First-principles data

1. hexagonal close-packed Kr: r2SCAN+rVV10 shifted to the HSE06 gap refractive index at long wavelengths 1.44, electronic permittivity 2.08, refractive index at 589 nm 1.45, birefringence at long wavelengths 0.000, birefringence at 589 nm 0.000, Abbe number 75 [observed: Kr (solid, Fm-3m): refractive index = 1.367 (at 589 nm, 67 K), electronic permittivity = 1.8]
2. monoclinic La2C2Te (space group C2/c): r2SCAN density 5.94 g/cm³, energy above competing phases 15 meV/atom, cohesive energy 6.06 eV/atom, states at Fermi level 0.17 per eV per atom
3. monoclinic Ba2TiSe4 (space group P21/m), positive charge carriers (holes): r2SCAN with spin–orbit coupling Seebeck coefficient at 900 K (doping 1e+18 per cm³) 729 μV/K, Seebeck coefficient at 900 K (doping 1e+19 per cm³) 531 μV/K, Seebeck coefficient at 900 K (doping 1e+20 per cm³) 332 μV/K, Seebeck coefficient at 900 K (doping 1e+21 per cm³) 134 μV/K
4. tetragonal Sc4Ir3Ag (space group P4/mmm): r2SCAN mean Bader basin volume (Sc) 10.1 Å³, mean Bader basin volume (Ir) 24.6 Å³, mean Bader basin volume (Ag) 25.2 Å³